DFT results

* Fe₉Rh₇ in Pm3̄m: r²SCAN ε″ (interband, 3 eV) 21, ε″ (interband, 5 eV) 6.7
* Pt₄AuCu in P4/mmm, (101) surface, 10.7 Å thick layer: LDA (remark: doubtful: it includes the strain energy of another functional's geometry) specific surface energy 2.3 J m-2
* Y₂IrAuIn₄ in Amm2: r²SCAN calculated energy gap 0.0 eV
* hexagonal ThIr₅(0001) on cubic Li₃Sb(111): r2SCAN+rVV10 (remark: this method failed a lab check: work of separation) work of separation 2.59 J m-2
* Ga₄PAsSb₂ in I4̄2m: PET-OMat-S (machine-learned potential) mean atomic volume 26 Å³/atom
* Ca₄PdAgAu₂ in R3̄m: r²SCAN calculated band gap in the presence of spin-orbit coupling 0.00 eV
* Mn₂Co₃Ge in Cmmm: r²SCAN 44 component of the elastic stiffness tensor in Voigt notation 128 GPa, 55 component of the elastic stiffness tensor in Voigt notation 142 GPa, 66 component of the elastic stiffness tensor in Voigt notation 75.5 GPa
* HfAu₅ in P6̄2m: HISS elastic modulus C33 236.8 GPa, elastic modulus C44 27.68 GPa, νH 0.370, longitudinal acoustic velocity (polycrystalline average) 3.478 km s⁻¹, transverse elastic wave velocity in the polycrystal 1.577 km s⁻¹, Debye temperature ΘD from the average sound velocity 202.9 K
* LuPtSi in Pnma: PET-OMAD-S (machine-learned potential) incompressibility 140 GPa
* Rb₂BaTa₂O₇ in I4/mmm: r²SCAN incompressibility 97 GPa
* ZnNiPdF₆ in P3̄1c: r2SCAN+U hydrostatic pressure coefficient of the energy gap -0.2 meV/GPa, calculated ∂Eg/∂(ln V) 0.02 eV, calculated derivative of the smallest direct gap with respect to ln V -1.96 eV, d(log moment)/d(log volume) 0.03, inverse volume compressibility 98.8 GPa
* MgNb₂O₅ in Cmcm: PBEsol+DMFT largest persistent d-electron local moment in the paramagnet 0.141 Bohr magnetons, maximum instantaneous local moment of a d shell 1.417 Bohr magnetons, quasi-particle mass in units of the bare band mass 1.187
* Re₂BrCl₈ in C2/m: r2SCAN+rVV10 shortest Re–Cl distance 2.27 Å, shortest Re–Br distance 2.70 Å
* VMoO₅ in P4/n: r2SCAN+U+rVV10 average phonon frequency of the V atoms 336 cm⁻¹, average phonon frequency of the Mo atoms 301 cm⁻¹, average phonon frequency of the O atoms 450 cm⁻¹
* Ba₄As₂S in I4̄2d, valence-band holes: r2SCAN+SOC (PF/τ)_max (300 K) 11 ×10¹⁰ W/(m K² s), (PF/τ)_max (600 K) 16 ×10¹⁰ W/(m K² s), (PF/τ)_max (900 K) 16 ×10¹⁰ W/(m K² s)
* rhodonite (MnSiO3) in P-1: r2SCAN+U formation enthalpy -2.7 eV per atom [observed: formation enthalpy -1320.9 kJ/mol (rhodonite, 298.15 K)]